DFT results

We ran the Bethe-Salpeter equation for an X-ray absorption spectrum (on r2SCAN's bands) on PbCu2O2 (C2/c) and found that its O K-edge XANES first-peak cross section (BSE) is 2.30 Mb.

We ran the Bethe-Salpeter equation for an X-ray absorption spectrum (on r2SCAN's bands) on tetragonal WOF₄ (I4/m) and found that its O K-edge XANES first-peak cross section (BSE) is 4.80 Mb.